formula; space group; theory; reflectance (450 nm) [%]; reflectance (550 nm) [%]; reflectance (633 nm) [%]; reflectance (650 nm) [%]
GaLa2Ni4Sb3; P-4m2; r2SCAN meta-GGA; 39; 46; 45; 44
Al3Mg2Sn; R-3m; r2SCAN meta-GGA; 82; 79; 78; 78
YTi2Pt9; P4/mmm; r2SCAN meta-GGA; 62; 62; 59; 59
TiNbPd2; P4/mmm; r2SCAN meta-GGA; 50; 57; 65; 66
Pt9CuGa2; P4/mmm; r2SCAN meta-GGA; 62; 65; 62; 61
InPtRhZn; F-43m; r2SCAN meta-GGA; 41; 48; 52; 52
Ni4Y3Zn2; Amm2; r2SCAN meta-GGA; 53; 58; 61; 61
PtRhSr2Zn; Imm2; r2SCAN meta-GGA; 42; 46; 47; 48